| crystal | method | remark | result |
|---|---|---|---|
| Ag3Cr on amorphous SiO2 | r2SCAN with HSE06 band edges | a learned potential made the glass; doubtful | p-type barrier height 5.20 eV |
| largely disordered NiY/a-Al2O3 interface, with 2 interfacial O atoms per nm² | r2SCAN with HSE06 band edges | a learned potential made the glass; doubtful | p-type barrier height 4.96 eV |
| Tl3W on amorphous HfSiO4 | r2SCAN with HSE06 band edges | a learned potential made the glass; doubtful | p-type barrier height 4.778 eV |
| CdZr/a-Al2O3 interface | r2SCAN with HSE06 band edges | a learned potential made the glass; doubtful | p-type barrier height 4.558 eV |
| V3Co/a-SiO2 interface | r2SCAN with HSE06 band edges | a learned potential made the glass; doubtful | p-type barrier height 5.18 eV |
| a-Ge0.5Si0.5O1.22N0.52/4H-SiC stack | r2SCAN with hybrid band edges | a learned potential made the glass | hole barrier height 1.322 eV |
| Pt3Nb on amorphous SiO2 | r2SCAN with HSE06 band edges | a learned potential made the glass; doubtful | p-type barrier height 4.505 eV |
| crystalline Mo3TiC4/a-ZrO2 interface, with 7 interfacial O atoms per nm² | r2SCAN with HSE06 band edges | a learned potential made the glass; doubtful | p-type barrier height 3.542 eV |
| Mo/AlGaAs2(110) Schottky contact | r2SCAN with HSE06 band edges | this method failed a lab check: a barrier's change between two contacts on one III–V crystal; this method failed a lab check: a barrier's change between two nitrides or other such compounds on Si or Ge | p-type barrier height 1.08 eV |
| I4/mmm Pt2Si(112) on R-3m Bi2Se3(0001) | r2SCAN+rVV10 with HSE06 band edges | this method failed a lab check: a barrier's change between two metals on one substrate | p-type barrier height 0.970 eV |
| NbPt on amorphous Al2O3 | r2SCAN with HSE06 band edges | a learned potential made the glass; doubtful | p-type barrier height 3.96 eV |
| monolayer BiOI on VS2 | r2SCAN+rVV10 with HSE06 band edges | this method failed a lab check: a barrier's change between two contacts, against spectra | p-type barrier height 1.259 eV |
| Pt3Hf/a-Al2O3 interface | r2SCAN with HSE06 band edges | a learned potential made the glass; doubtful | p-type barrier height 3.479 eV |
| crystalline AgCd/a-HfSiO4 interface | r2SCAN with HSE06 band edges | a learned potential made the glass; doubtful | p-type barrier height 4.325 eV |
| Ti3Tl on amorphous HfO2 | r2SCAN with HSE06 band edges | a learned potential made the glass; doubtful | p-type barrier height 4.187 eV |
| Ir3Ru/a-ZrO2 interface | r2SCAN with HSE06 band edges | a learned potential made the glass; doubtful | p-type barrier height 3.18 eV |
| Sn3Pt on amorphous ZrO2 | r2SCAN with HSE06 band edges | a learned potential made the glass; doubtful | p-type barrier height 3.653 eV |
| BaHf on amorphous HfO2 | r2SCAN with HSE06 band edges | a learned potential made the glass; doubtful | p-type barrier height 4.495 eV |
| a-Si0.6Be0.4O0.97N0.42/4H-SiC stack | r2SCAN with hybrid band edges | a learned potential made the glass | hole barrier height 1.332 eV |
| Os3Ti/a-HfO2 interface | r2SCAN with HSE06 band edges | a learned potential made the glass; doubtful | p-type barrier height 3.73 eV |
| crystalline Nb3Ca on amorphous Al2O3 with 7 O/nm² between them | r2SCAN with HSE06 band edges | a learned potential made the glass; doubtful | p-type barrier height 5.158 eV |
| Pt3Tc/a-Al2O3 interface | r2SCAN with HSE06 band edges | a learned potential made the glass; doubtful | p-type barrier height 3.268 eV |
| largely disordered Y3Ir on amorphous Al2O3 | r2SCAN with HSE06 band edges | a learned potential made the glass; doubtful | p-type barrier height 5.164 eV |
| crystalline AlTi/a-HfO2 interface, with 4.5 interfacial O atoms per nm² | r2SCAN with HSE06 band edges | a learned potential made the glass; doubtful | p-type barrier height 4.137 eV |